Hf2Ni3CuAl2 [P3m1], at 9 GPa; DFT-HSE06; density of states within about 0.2 eV of the Fermi level: 0.236 states/eV per atom